Computed values

Task: estimate the GGA-PBEsol result for tetragonal B2CTe [I-42d].
Answer: unit-cell volume (16 atoms) 181.4 Å³

Task: estimate the r²SCAN result for SrGaSiH [P-3m1].
Answer: unit cell volume (Z = 2) 150.7 Å³